DFT results

Formula, Space group, Case, Functional, Remark, Result
LaMg3As3, R-3, at 600 K, r²SCAN+rVV10, -, median mean free path of heat carriers 28 nm; median heat-carrier speed 2.7 km/s; median τ of heat-carrying phonons 9.5 ps
Fr3NpF6, C2/m, -, r²SCAN shifted to the HSE06 gap, -, calculated absorption threshold measured from the band-gap energy 2.39 eV; threshold energy for direct absorption of 10 per micrometer 8.56 eV; absorption coefficient at 589 nm from direct transitions 0.14 per μm; ideal PCE at 0.5 μm absorber thickness (direct transitions only) 3.4 %
YCu3S3, P-31m, hole transport, r²SCAN + spin-orbit coupling, -, absolute Seebeck coefficient S(T = 600 K) at doping level N = 1e+18 cm⁻³ 635 μV/K; absolute Seebeck coefficient S(T = 600 K) at doping level N = 1e+19 cm⁻³ 438 μV/K; absolute Seebeck coefficient S(T = 600 K) at doping level N = 1e+20 cm⁻³ 251 μV/K; absolute Seebeck coefficient S(T = 600 K) at doping level N = 1e+21 cm⁻³ 117 μV/K
CsRbTeF6, P3, -, SevenNet-l3i5 (machine-learned potential), -, lowest optical phonon frequency at Γ (imaginary shown as negative) 34.99 cm^-1
"CuAlTe2(103)/CuInSe2(103), fit 2", -, -, r²SCAN+rVV10, -, work of separation 1.42 J m-2; shortest interatomic distance across the interface 2.41 Å; dipole at the interface 0.23 eV
TlFe(CO3)(SeO3), R3, -, r²SCAN+U+rVV10, -, shear modulus 23 GPa; tensile modulus 61 GPa
C12H5N5O2S6, P-1, -, r²SCAN+rVV10 shifted to the HSE06 gap, -, calculated absorption threshold measured from the band-gap energy 0.04 eV; threshold energy for direct absorption of 10 per micrometer 0.96 eV; ideal PCE at 0.5 μm absorber thickness (direct transitions only) 21.2 %
VCrNiPt, Pmmm, -, r2SCAN, -, L* value 82; a* 0.00; CIELAB b* -1; C*_ab 1
Ga5P3Se3, Pmm2, "Mg at the Ga position, site 2g at 0 0.34 0.01, in the growth that favours it most", r²SCAN with HSE06 band edges, further charges may be stable, formation energy for E_F in the middle of the band gap 0.58 eV
(112)-oriented Ag2HgSiTe4 surface, I-42m, "terminated by 2 Te, with Te beneath, from the bulk band edges", HSE06, -, surface electron affinity 4.85 eV
CaScZr2N4, Imma, -, r2SCAN, -, position of the reflectivity dip 670 nm; reflectance at the dip 2 %
BeV2O6, C2, "neutral O vacancy (site 1 of 3), 36-atom cell", PBE0, -, calculated widest DOS gap near the Fermi level E_F 3.145 eV; calculated highest occupied to lowest unoccupied eigenvalue gap 3.145 eV; total spin moment per cell 2 Bohr magnetons